Co$_{10}$MoTa (space group No. 148) was studied in PBEsol+DMFT, where its linear specific heat coefficient γ equals 93.19 mJ/(mol K²).

Within PBEsol+DMFT, the (10-10) face of Ga$_{3}$FeNb$_{2}$ (space group No. 194) (thickness t = 4.4 Å) is found to have a linear specific heat coefficient γ of 25.602 mJ/(mol K²).

Nb3Pd (space group Pm-3n) was studied in PBEsol+DMFT, where its linear specific heat coefficient γ equals 11.392 mJ/(mol K²).

Within PBEsol+DMFT, TaRu2In (space group Fm-3m) is found to have a linear specific heat coefficient γ of 0.816 mJ/(mol K²).

Within PBEsol+DMFT, InV$_{2}$N (space group No. 166) is found to have a linear specific heat coefficient γ of 12.168 mJ/(mol K²).

Within PBEsol+DMFT, Bi$_{2}$Ni (space group No. 12) is found to have a linear specific heat coefficient γ of 3.801 mJ/(mol K²).

Pd$_{4}$S (space group No. 114) (ε_[110] = -1%, uniaxial) was studied in PBEsol+DMFT, where its linear specific heat coefficient γ equals 6.305 mJ/(mol K²).

Within PBEsol+DMFT, NiRhMg$_{2}$Sb$_{2}$ (space group No. 72) is found to have a linear specific heat coefficient γ of 10.878 mJ/(mol K²).

V$_{4}$W$_{2}$NbTa$_{2}$ (space group No. 12) (in the Ta$_{2}$NbW$_{2}$Mo$_{4}$ lattice) was studied in PBEsol+DMFT, where its linear specific heat coefficient γ equals 38.691 mJ/(mol K²).

Within PBEsol+DMFT, the (100) face of ZnCoIr$_{2}$ (space group No. 119) (thickness t = 7.4 Å) is found to have a linear specific heat coefficient γ of 25.912 mJ/(mol K²).

Within PBEsol+DMFT, NiAl2Cu3 (space group Pmmm) is found to have a linear specific heat coefficient γ of 4.230 mJ/(mol K²).

NiPt$_{2}$Zr (space group No. 123) was studied in PBEsol+DMFT, where its linear specific heat coefficient γ equals 2.820 mJ/(mol K²).

Within PBEsol+DMFT, Nb$_{2}$HfB$_{4}$ (space group No. 71) is found to have a linear specific heat coefficient γ of 2.681 mJ/(mol K²).

Co$_{3}$Si (space group No. 194) was studied in PBEsol+DMFT, where its linear specific heat coefficient γ equals 19.108 mJ/(mol K²).

AgAu$_{4}$Ti (space group No. 12) was studied in PBEsol+DMFT, where its linear specific heat coefficient γ equals 10.380 mJ/(mol K²).

NbO2 (space group Pa-3) was studied in PBEsol+DMFT, where its linear specific heat coefficient γ equals 9.714 mJ/(mol K²).

Ni$_{5}$CuPt$_{4}$Ir$_{4}$ (space group No. 2) was studied in PBEsol+DMFT, where its linear specific heat coefficient γ equals 69.62 mJ/(mol K²).

Sn$_{4}$Co$_{3}$ (space group No. 166) (in the Rh$_{3}$Sn$_{4}$ lattice) was studied in PBEsol+DMFT, where its linear specific heat coefficient γ equals 40.845 mJ/(mol K²).

SnTi$_{4}$Te$_{8}$ (space group No. 216) was studied in PBEsol+DMFT, where its linear specific heat coefficient γ equals 77.09 mJ/(mol K²).

Within PBEsol+DMFT, NiAs-type NiTe (space group No. 194) is found to have a linear specific heat coefficient γ of 3.480 mJ/(mol K²).

Within PBEsol+DMFT, VWSe2Te2 (space group P-6m2) is found to have a linear specific heat coefficient γ of 22.614 mJ/(mol K²).

Al$_{3}$PtNi$_{2}$ (space group No. 156) ((10-10) in-plane biaxial strain of +0.5%) was studied in PBEsol+DMFT, where its linear specific heat coefficient γ equals 8.130 mJ/(mol K²).

FeTlSe$_{2}$ (space group No. 12) (ε_[010] = -2%, uniaxial) was studied in PBEsol+DMFT (remark: not the ground state), where its linear specific heat coefficient γ equals 9.904 mJ/(mol K²).

Hf3PdO (space group Cmcm) was studied in PBEsol+DMFT, where its linear specific heat coefficient γ equals 6.730 mJ/(mol K²).

Within PBEsol+DMFT, Pd2CuSn (space group Fm-3m) is found to have a linear specific heat coefficient γ of 3.352 mJ/(mol K²).

AlCoSr$_{2}$ (space group No. 160) was studied in PBEsol+DMFT, where its linear specific heat coefficient γ equals 10.340 mJ/(mol K²).

The (110) surface of Ta3W4Cr (space group P4/mmm) (4.5 Å film) was studied in PBEsol+DMFT, where its linear specific heat coefficient γ equals 22.472 mJ/(mol K²).

MoWNbTa (space group No. 216) was studied in PBEsol+DMFT, where its linear specific heat coefficient γ equals 5.288 mJ/(mol K²).

The (10-10) face of AuCuO$_{2}$ (space group No. 194) (thickness t = 7.7 Å) was studied in PBEsol+DMFT, where its linear specific heat coefficient γ equals 5.032 mJ/(mol K²).

T′-phase CuLa$_{2}$O$_{4}$ was studied in PBEsol+DMFT, where its linear specific heat coefficient γ equals 2.688 mJ/(mol K²).

AlFe$_{3}$Ta$_{2}$ (space group No. 123) was studied in PBEsol+DMFT, where its linear specific heat coefficient γ equals 23.430 mJ/(mol K²).

Within PBEsol+DMFT, NbW$_{2}$CN$_{2}$ (space group No. 44) is found to have a linear specific heat coefficient γ of 4.416 mJ/(mol K²).